According to DFT-HSE06, Hf$_9$Ni$_{11}$ (space group I4/m, tetragonal) has a volume of 16 Å³ per atom.